Simulation summary

AuIn2 (Fm-3m), +1% uniaxial strain along [001], other dimensions held by SevenNet-0 (machine-learned potential) -> E(ε) − E(0) 0.447 meV/atom, uniaxial stress σ (positive in tension) 0.566 GPa
KRh₂Sb₂ (No. 139), without spin polarization by r²SCAN -> theoretical density 6.43 g/cm³, energy of cohesion 3.92 eV atom⁻¹, electronic DOS g(EF) 0.34 per eV per atom
CsAcGeTe4 (P21) by r2SCAN, at 0 K, by one route -> spontaneous electric polarisation (Ps) 7.3 μC/cm2
KMgCl₃ (No. 127) by time-dependent LDA -> energy of the dominant peak in the electron energy-loss spectrum from time-dependent DFT 21.3 eV